At the r²SCAN level, tetragonal HfZrCN (P4mm) shows a volume of the unit cell of 98.28 Å³ and a number of atoms in the cell of 8.

According to PBE0, rhombohedral Hg3(BO3)2 (mercury(II) orthoborate) (R-3c) has a volume of the conventional unit cell (hexagonal axes, Z = 6) of 999.2 Å³.

According to r²SCAN+rVV10, monoclinic In2AlAsS3 (Cm) has a cell volume V of 364.8 Å³ and a number of atoms in the cell of 14.

According to r²SCAN+rVV10, tetragonal ThSn2S4 (I-42d) has a unit cell volume (28 atoms) of 646.5 Å³.